DFT results

Q: What does r2SCAN give for Sr3Al2Si2 (Immm)?
A: The B_0 is 46 GPa.

Q: What does r2SCAN+U give for Cl6PuRbTl2 (#14)?
A: The spin splitting between the valence band edges is 1.17 eV and the opposite-spin conduction band edge above the CBM is 1.49 eV.

Task: estimate the r2SCAN+rVV10 result for LiPbBiBr6 (P-31c).
Answer: lead 6s occupation number per atom 2.0, centroid of the occupied Pb 6s PDOS (E_VBM = 0) -6.71 eV, lead 6p occupation number per atom 1.3, bismuth 6s occupation number per atom 2.0, centroid of the occupied Bi 6s PDOS (E_VBM = 0) -9.70 eV and bismuth 6p occupation number per atom 2.0

Task: estimate the r2SCAN+rVV10 result for ordered Sr0.5Ca0.5Se (#123).
Answer: energy above the convex hull 28 meV per atom, crystal binding energy relative to isolated atoms 4.72 eV/atom and theoretical density 4.20 g/cc

Task: estimate the PBEsol result for AlInMgSSe3 (#1).
Answer: modulus of rigidity (Hill average) 16.08 GPa, E_VRH 41.38 GPa, frequency of the highest optical mode at Γ in the computed cell 416.0 1/cm, MgInAlSe4–MgInAlS4 mixing energy (I-4 endmembers as reference) 2.080 meV per atom, ν (Hill average) 0.287 and polycrystalline P-wave velocity 3.675 km/s

Q: What does r2SCAN give for AlBGaP3 (#156)?
A: The mean atomic volume is 17 Å3/atom.

Task: estimate the r2SCAN+rVV10 result for the (001) face of Ta5Te2 (#139) (terminated by Te over Ta).
Answer: Te surface-atom displacement along the outward normal, referenced to the slab center 0.00 angstrom

Q: What does r2SCAN+rVV10 give for Ag21Te79 glass (at.%) (remark: a learned potential made the glass; its conductivities tend to be high)?
A: The Cahill minimum lattice thermal conductivity at 300 K is 0.28 W m⁻¹ K⁻¹, the Cahill-Pohl lower limit to the thermal conductivity at high T is 0.28 W m⁻¹ K⁻¹, the P-wave velocity V_P is 2.51 km/s and the shear wave speed is 1.27 km/s.